[r2SCAN+D3] hexagonal GaTe (space group P63/mmc): theoretical offset of the lowest direct gap above the band gap Eg in a free-standing single layer = 0.51 eV, single-layer E_vac − E_VBM (E_vac − EF for a metal) = 5.50 eV, vacuum potential step across an isolated monolayer = 0.00 eV, theoretical band gap increase from bulk to freestanding monolayer = 1.29 eV, net magnetic moment per unit area of a freestanding monolayer = 0 μB per nm²